Simulation summary

1. CaAu2Al in Cmcm: GGA-PBEsol volume of the conventional unit cell (16 atoms) 322.3 Å³
2. MnGeO3 in P21/c, #14: r2SCAN+U unit cell volume (Z = 4) 214.2 Å³, volume per atom 10.71 Å³